When BaGaO<sub>8</sub>P<sub>2</sub> (P-3) is calculated with r²SCAN, the calculated band gap is 0.00 eV. We ran HSE on AuScTe2 (P-421m) and found that its calculated band gap is 0.68 eV.